We ran r2SCAN+rVV10 on half-Heusler magnesium silver antimonide and found that its unit-cell volume is 272.5 Å³ and its number of formula units Z is 4. When TlFeO(CO3) [Pnma] is calculated with r2SCAN+U, the unit-cell volume is 367.6 Å³ and the number of atoms in the cell is 28. We ran MACE-MPA-0 (machine-learned potential) on FePb2TaO6 [Pmna] (remark: not the ground state) and found that its unit-cell volume is 265.3 Å³ and its number of formula units Z is 2. When LaNiCuAl2 [P4/nmm] is calculated with SevenNet-0 (machine-learned potential), the unit-cell volume (10 atoms) is 182.1 Å³ and the volume per atom is 18.21 Å³. We ran LDA on HgBrI [P-4m2] and found that its unit-cell volume (Z = 2) is 204.3 Å³. When RbVTeO6 [P3] is calculated with r2SCAN+U, the unit-cell volume is 143.4 Å³ and the number of atoms in the cell is 9. When Pb3SnS4 [Cmmm] is calculated with PBEsol, the unit-cell volume (Z = 2) is 402.9 Å³. We ran SCAN0 on Ag2CuPSe4 [I-4] and found that its unit-cell volume is 368.7 Å³, its number of atoms in the cell is 16 and its volume per atom is 23.05 Å³. We ran PBE+D3(BJ) on WMoS4 [Pmn21] and found that its unit-cell volume is 211.4 Å³ and its number of formula units Z is 2. When MgTi4SnC2 [P-6m2] is calculated with r2SCAN+rVV10, the unit-cell volume (Z = 1) is 120.7 Å³. We ran HSE06 on RbK2ScCl6 [R-3] and found that its unit-cell volume (hexagonal axes) is 984.5 Å³, its number of formula units Z is 3 and its volume per atom is 32.82 Å³. When Ti5In6 [Immm] is calculated with PET-OMat-S (machine-learned potential), the unit-cell volume (22 atoms) is 445.7 Å³. When MgPt2 [Fd-3m] is calculated with EAM (force field), the unit-cell volume is 398.3 Å³, the number of formula units Z is 8 and the volume per atom is 16.59 Å³. We ran CHGNet 0.3.0 (machine-learned potential) on ScNbO4 (scandium niobate) [P-4m2] and found that its unit-cell volume (6 atoms) is 65.70 Å³ and its volume per atom is 10.95 Å³. We ran PET-OMat-S (machine-learned potential) on ZnCd3Te4 [P-43m] and found that its unit-cell volume is 276.4 Å³ and its number of formula units Z is 1. When Zr2CoNiPd2Ge3 [Amm2] is calculated with HSE12s, the unit-cell volume is 277.0 Å³, the number of atoms in the cell is 18 and the volume per atom is 15.39 Å³. We ran r2SCAN on Hf4AgZn [P4/mmm] and found that its unit-cell volume is 119.9 Å³ and its number of formula units Z is 1. When chalcopyrite copper indium diselenide [I-42d] is calculated with r2SCAN+rVV10, the unit-cell volume (16 atoms) is 387.4 Å³ and the volume per atom is 24.21 Å³. We ran HSE06 on Mg2NiO3 [P4/mmm] and found that its unit-cell volume (Z = 6) is 330.8 Å³ and its volume per atom is 9.190 Å³. We ran r2SCAN on YMnAsN [Pmmn] and found that its unit-cell volume is 163.0 Å³ and its number of formula units Z is 2. We ran r2SCAN on CaY3C6 [R3c] and found that its unit-cell volume (hexagonal axes, 60 atoms) is 861.0 Å³. When rocksalt tantalum carbide [Fm-3m] is calculated with PET-OMat-S (machine-learned potential), the unit-cell volume is 89.77 Å³ and the number of formula units Z is 4. We ran r2SCAN on Y2PdAg6 [C2/m] and found that its unit-cell volume (18 atoms) is 349.6 Å³. When HfTa2Nb2W12Os2 [R-3m] is calculated with r2SCAN, the unit-cell volume (hexagonal axes, 57 atoms) is 929.1 Å³. We ran SCAN+rVV10 on RuIn2 [P4/mmm] and found that its unit-cell volume is 62.19 Å³ and its number of formula units Z is 1. When CsLi2Cl3 [P-4m2] is calculated with PBEsol, the unit-cell volume is 147.3 Å³ and the number of formula units Z is 1. When MoRh3Al2 [P4/mmm] is calculated with BEEF-vdW, the unit-cell volume (6 atoms) is 84.30 Å³. When TiIr2 [Fd-3m] is calculated with HSE06, the unit-cell volume (24 atoms) is 372.9 Å³ and the volume per atom is 15.54 Å³. When Rb2AuCuTe2 [C2/m] is calculated with HSE06, the unit-cell volume (Z = 2) is 485.7 Å³. When CsCd3Sn2 [C2/m] is calculated with r2SCAN, the unit-cell volume (Z = 4) is 746.4 Å³. We ran r2SCAN+rVV10 on La2Co [C2/m] and found that its unit-cell volume is 332.8 Å³, its number of atoms in the cell is 12 and its volume per atom is 27.73 Å³. When CuPaBO5 [C2/c] is calculated with r2SCAN, the unit-cell volume is 347.8 Å³ and the number of atoms in the cell is 32.